DFT results

Formula & Space group & Theory & Remark & Result \\
\hline
NbTa₂W₅ & I4/mmm & PET-MAD-S 1.6 (machine-learned potential) & - & cell volume V (16 atoms) 266.4 Å³ \\
SiSn₇ & P4̄3m & PET-MAD-S 1.6 (machine-learned potential) & - & cell volume V (8 atoms) 266.6 Å³ \\
MgYZn & P-62m & DFT (PBEsol) & - & cell volume V (9 atoms) 197.3 Å³ \\
Mg₂MoO₈Sc₂W & C2/m & SevenNet-0 (machine-learned potential) & not the ground state; doubtful: it relaxed to a cell whose proportions differ from the given one's by over 8% & cell volume V 348.5 Å³; number of atoms in the cell 28 \\
AsLa₃OS₂ & C2/m & MACE-MPA-0 (machine-learned potential) & - & cell volume V (28 atoms) 713.3 Å³ \\
Se₃Te₃TiZr₂ & P3m1 & rev-vdW-DF2 & - & cell volume V 237.1 Å³; number of formula units Z 1; volume per atom 26.35 Å³ \\
CaLaNbO₆Sr & Pc & r2SCAN meta-GGA & - & cell volume V 282.0 Å³; number of atoms in the cell 20 \\
AsRbSe₃ & Immm & MS2 & - & cell volume V (Z = 4) 660.3 Å³ \\
Cu₂P₂Zr & P3̄m1 & DFT (PBEsol) & - & cell volume V (5 atoms) 75.03 Å³; volume per atom 15.01 Å³ \\
maldonite (Au₂Bi) & - & DFT (PBEsol) & - & cell volume V 506.5 Å³; number of formula units Z 8 \\
CoMg₂Se₃ & R3̄m & r2SCAN+rVV10 & - & cell volume V (hexagonal axes) 347.6 Å³; number of atoms in the cell 18 \\
Bi₁₀Br₁₀O₉Pd & P4̄ & r2SCAN+rVV10 & - & cell volume V (30 atoms) 646.5 Å³ \\
Cd₅Mg₃O₈ & P3m1 & DFT (PBEsol) & - & cell volume V (16 atoms) 233.9 Å³; volume per atom 14.62 Å³ \\
Ag₉Li & P4/mmm & DFT (PBEsol) & - & cell volume V 164.1 Å³; number of atoms in the cell 10 \\
Fe₁₆GaIn & C2/m & DFT (PBEsol) & - & cell volume V 414.1 Å³; number of formula units Z 2 \\
FH₂O₇SbSrTe & P2₁/c & r2SCAN meta-GGA & - & cell volume V (52 atoms) 643.2 Å³ \\